Computed values

With AM05, we obtain for the iridium palladium oxide IrPdO2 [R-3m] a unit-cell volume (hexagonal axes) of 148.9 Å³ and a number of atoms in the cell of 12. Calculations on As2SeS2 [P21/c] with r2SCAN+rVV10 yield a unit-cell volume (20 atoms) of 482.2 Å³. With rev-vdW-DF2, we obtain for the manganese iron selenide MnFeSe2 [P-4m2] a unit-cell volume (4 atoms) of 72.42 Å³. With PBE, we obtain for LuCoSn intermetallic [Pnma] a unit-cell volume of 230.2 Å³ and a number of atoms in the cell of 12. With PBEsol, we obtain for Fe2Co2Cu5Au3 intermetallic [Cm] a unit-cell volume (24 atoms) of 306.6 Å³ and a volume per atom of 12.77 Å³. With PET-OMat-S (machine-learned potential), we obtain for Pb2SeTe [Pmmn] a unit-cell volume of 261.6 Å³ and a number of formula units Z of 2. Calculations on the silver vanadium sulfide AgVS3 [R3c] with MACE-MPA-0 (machine-learned potential) yield a unit-cell volume (hexagonal axes) of 561.7 Å³ and a number of formula units Z of 6. Calculations on Ge5SSe5Te4 [P3m1] with rev-vdW-DF2 yield a unit-cell volume (15 atoms) of 362.4 Å³. Calculations on ordered Hf0.75Ti0.25P [P-3m1] with r2SCAN yield a unit-cell volume of 276.9 Å³, a number of atoms in the cell of 16 and a volume per atom of 17.31 Å³. Calculations on 1T-HfS2 [P-3m1] with PBE+D3(BJ) yield a unit-cell volume of 64.94 Å³, a number of formula units Z of 1 and a volume per atom of 21.65 Å³. With rVV10, we obtain for the iron gallium sulfide Fe2Ga2S5 [P-3m1] (remark: not the ground state) a unit-cell volume (9 atoms) of 173.9 Å³. With PBEsol, we obtain for Ta9S8 [P1] a unit-cell volume (Z = 1) of 296.3 Å³ and a volume per atom of 17.43 Å³. Calculations on CaZnOS [P63mc] with r2SCAN yield a unit-cell volume (Z = 2) of 138.0 Å³. Calculations on the lead hafnium zirconium oxide Pb2HfZrO6 [P4/mmm] with PBEsol yield a unit-cell volume of 140.4 Å³, a number of formula units Z of 1 and a volume per atom of 14.04 Å³. With r2SCAN, we obtain for Pd5GeSb [P63cm] a unit-cell volume (Z = 6) of 674.1 Å³. With SOGGA11, we obtain for fluorite-type CoSi2 [Fm-3m] a unit-cell volume (Z = 4) of 157.1 Å³. Calculations on the rhenium nickel phosphide ReNiP [P-62m] with r2SCAN yield a unit-cell volume (9 atoms) of 106.0 Å³. With r2SCAN+rVV10, we obtain for ScPSe3S [P-1] a unit-cell volume (Z = 2) of 292.8 Å³. With r2SCAN+rVV10, we obtain for Cs3AlBi2 [Immm] a unit-cell volume (Z = 4) of 1222 Å³. With PBEsol, we obtain for the sodium lithium tantalum oxide NaLi3Ta4O12 [Im-3] a unit-cell volume of 432.2 Å³, a number of formula units Z of 2 and a volume per atom of 10.80 Å³. Calculations on Cs3Nb2AsSe11 [Cc] with SCAN yield a unit-cell volume of 2211 Å³, a number of atoms in the cell of 68 and a volume per atom of 32.52 Å³. Calculations on the cesium silver yttrium bromide Cs2AgYBr6 [P4/mmm] with PET-OMat-S (machine-learned potential) yield a unit-cell volume (10 atoms) of 389.4 Å³. Calculations on HfWN2 [P-6m2] with PBE yield a unit-cell volume (4 atoms) of 43.97 Å³ and a volume per atom of 10.99 Å³. Calculations on B2SbP [P-4m2] with PBE yield a unit-cell volume (4 atoms) of 59.25 Å³.